Task: estimate the HSE06 result for ClO₂STl (space group P2₁, #4).
Answer: calculated direct band gap 3.58 eV, calculated E$_{g}$^SOC 3.43 eV and calculated smallest same-k valence-to-conduction gap with SOC 3.50 eV

Measurements on Ca2SiO4 (Pnma) find a density of 2.96 g/cm³ (γ, powder, X-ray diffraction).
Q: What does HSE06 give for γ-C2S (space group Pnma)?
A: The calculated direct band gap is 6.06 eV, the mass density is 2.97 g/cm³ and the energy above the convex hull of competing phases is -35 meV/atom.

Task: estimate the HSE06 result for orthorhombic Ag$_{2}$SiTeS$_{2}$ (space group Imm2).
Answer: calculated direct band gap 1.72 eV and calculated E$_{g}$^SOC 1.70 eV

Task: estimate the HSE06 result for orthorhombic LFP (space group Pnma).
Answer: calculated direct band gap 4.10 eV

Task: estimate the HSE06 result for tetragonal CeCdP$_{2}$O$_{8}$ (space group I$\bar{4}$m2).
Answer: calculated direct band gap 3.13 eV, calculated E$_{g}$^SOC 2.94 eV and calculated smallest same-k valence-to-conduction gap with SOC 2.99 eV

Q: What does HSE06 give for tetragonal MgCaS$_{2}$ (space group P4/mmm)?
A: The calculated direct band gap is 3.27 eV and the calculated E$_{g}$^SOC is 3.12 eV.

Q: What does HSE06 give for orthorhombic Mg$_{4}$Te$_{3}$S (space group Pmm2)?
A: The calculated direct band gap is 2.72 eV, the calculated E$_{g}$^SOC is 2.54 eV, the mass density is 3.47 g/cm³ and the energy above the convex hull of competing phases is 37 meV/atom.

Q: What does HSE06 give for monoclinic AlNiY$_{2}$O$_{6}$ (space group P2$_{1}$/c)?
A: The calculated direct band gap is 2.34 eV.

As measured, PbSe (Fm-3m) has a smallest direct gap of 0.29 eV (rocksalt, 300 K).
Task: estimate the r2SCAN+D3 result for rocksalt lead(II) selenide.
Answer: calculated direct band gap 0.60 eV

Task: estimate the HSE06 result for orthorhombic Rb$_{4}$OTe (space group Cmcm).
Answer: calculated direct band gap 2.22 eV, calculated E$_{g}$^SOC 2.17 eV and calculated smallest same-k valence-to-conduction gap with SOC 2.22 eV

Q: What does HSE06 give for orthorhombic LiKCs$_{2}$Se$_{2}$ (space group Ibam)?
A: The calculated direct band gap is 3.27 eV and the calculated E$_{g}$^SOC is 3.06 eV.

Task: estimate the HSE06 result for NiGaF6 (space group R-3).
Answer: calculated direct band gap 3.53 eV